DFT results

| formula | space group | case | functional | remark | formation energy [eV/atom] |
|---|---|---|---|---|---|
| Hf₂ZrTaW₄Si₄ | Amm2, no. 38 | SL with (m, n) = (1, 1) | r²SCAN+SOC | doubtful: it includes the strain energy of another functional's geometry | -0.41 |